Simulation summary

Compound & Space group & Method & Conventional cell volume [Å³] & Number of formula units Z & Volume per atom [Å³] \\
\hline
Th$_{2}$PdO$_{5}$ & C2/m, No. 12 & DFT-r2SCAN & 228.5 & 2 & 14.28 \\